DFT results

Q: What does r2SCAN give for monoclinic GaZr5S8 in C2/m, #12?
A: The field gradient Vzz (Ga) is -4.19 ×10²¹ V/m², the field gradient's asymmetry (Ga) is 0.29, the quadrupole coupling size (Ga) is 17.3 MHz and the highest NQR line (Ga) is 8.78 MHz.

Task: estimate the r2SCAN result for orthorhombic ScMgZn2 in Cmcm, #63.
Answer: field gradient Vzz (Sc) -1.77 ×10²¹ V/m², field gradient's asymmetry (Sc) 0.55, quadrupole coupling size (Sc) 9.43 MHz, highest NQR line (Sc) 1.96 MHz, field gradient Vzz (Mg) 1.07 ×10²¹ V/m² and field gradient's asymmetry (Mg) 0.28

Q: What does r2SCAN give for tetragonal NbNiGe2 in P4/nmm, #129?
A: The field gradient Vzz (Nb) is -3.75 ×10²¹ V/m², the field gradient's asymmetry (Nb) is 0.00, the quadrupole coupling size (Nb) is 29.0 MHz, the highest NQR line (Nb) is 4.83 MHz, the field gradient Vzz (Ni) is 1.79 ×10²¹ V/m² and the field gradient's asymmetry (Ni) is 0.00.

Task: estimate the r2SCAN+rVV10 result for orthorhombic astatine iodide (AtI) in Cmcm, #63.
Answer: field gradient Vzz (At) 325 ×10²¹ V/m², field gradient's asymmetry (At) 0.13, field gradient Vzz (I) -68.7 ×10²¹ V/m², field gradient's asymmetry (I) 0.46, quadrupole coupling size (I) 1143 MHz and highest NQR line (I) 330 MHz

Q: What does r2SCAN give for Sc3CuAl3Sn2 in P-62m?
A: The field gradient Vzz (Sn) is -10.5 ×10²¹ V/m² and the field gradient's asymmetry (Sn) is 0.00.

Task: estimate the r2SCAN result for triclinic Mn2NiZn9 in P-1, #2.
Answer: field gradient Vzz (Mn) -2.42 ×10²¹ V/m², field gradient's asymmetry (Mn) 0.66, quadrupole coupling size (Mn) 19.3 MHz, highest NQR line (Mn) 5.41 MHz, field gradient Vzz (Ni) -1.48 ×10²¹ V/m² and field gradient's asymmetry (Ni) 0.46

Task: estimate the r2SCAN result for tetragonal Ti5TaAl4 in P4/mmm, #123.
Answer: field gradient Vzz (Ta) 11.4 ×10²¹ V/m², field gradient's asymmetry (Ta) 0.00, quadrupole coupling size (Ta) 874 MHz and highest NQR line (Ta) 187 MHz

Q: What does r2SCAN+U give for TlCuPO4 in C2/c?
A: The field gradient Vzz (P) is -3.12 ×10²¹ V/m² and the field gradient's asymmetry (P) is 0.92.

Task: estimate the r2SCAN+rVV10 result for cubic Cs2CaSnCl6 in Fm-3m, #225.
Answer: field gradient Vzz (Cs) 0.00 ×10²¹ V/m², field gradient Vzz (Ca) 0.00 ×10²¹ V/m², field gradient Vzz (Sn) 0.00 ×10²¹ V/m², field gradient Vzz (Cl) 5.76 ×10²¹ V/m², field gradient's asymmetry (Cl) 0.00 and quadrupole coupling size (Cl) 11.4 MHz

Q: What does r2SCAN give for trigonal cesium hexafluoroosmate(IV) (Cs2OsF6) in P-3m1, #164?
A: The field gradient Vzz (Cs) is -1.75 ×10²¹ V/m², the field gradient's asymmetry (Cs) is 0.81, the quadrupole coupling size (Cs) is 0.146 MHz, the highest NQR line (Cs) is 0.029 MHz, the field gradient Vzz (F) is 13.9 ×10²¹ V/m² and the field gradient's asymmetry (F) is 0.36.

Q: What does r2SCAN+rVV10 give for monoclinic FrTiPo2 in C2/c, #15?
A: The field gradient Vzz (Po) is 10.5 ×10²¹ V/m² and the field gradient's asymmetry (Po) is 0.34.

Q: What does r2SCAN give for La2IrPtZn in P4/nmm?
A: The field gradient Vzz (Zn) is -1.34 ×10²¹ V/m², the field gradient's asymmetry (Zn) is 0.00, the quadrupole coupling size (Zn) is 3.97 MHz and the highest NQR line (Zn) is 1.19 MHz.

Q: What does r2SCAN+U give for monoclinic CuCr3O8 in C2/m, #12?
A: The field gradient Vzz (Cu) is 2.26 ×10²¹ V/m², the field gradient's asymmetry (Cu) is 0.95, the quadrupole coupling size (Cu) is 12.0 MHz and the highest NQR line (Cu) is 6.87 MHz.

Q: What does r2SCAN give for orthorhombic rubidium molybdate (Rb2MoO4) in Pnma, #62?
A: The field gradient Vzz (Mo) is -1.71 ×10²¹ V/m², the field gradient's asymmetry (Mo) is 0.81, the quadrupole coupling size (Mo) is 0.907 MHz and the highest NQR line (Mo) is 0.247 MHz.

Task: estimate the r2SCAN+U result for triclinic Cu6MgOF11 in P1, #1.
Answer: field gradient Vzz (Mg) 0.79 ×10²¹ V/m², field gradient's asymmetry (Mg) 0.56, quadrupole coupling size (Mg) 3.78 MHz, highest NQR line (Mg) 1.08 MHz, field gradient Vzz (O) -1.99 ×10²¹ V/m² and field gradient's asymmetry (O) 1

Task: estimate the r2SCAN+U+rVV10 result for Rb2MnFeCl6 in Immm.
Answer: field gradient Vzz (Rb) -0.26 ×10²¹ V/m², field gradient's asymmetry (Rb) 0.34, quadrupole coupling size (Rb) 0.831 MHz, highest NQR line (Rb) 0.423 MHz, field gradient Vzz (Mn) -0.68 ×10²¹ V/m² and field gradient's asymmetry (Mn) 0.07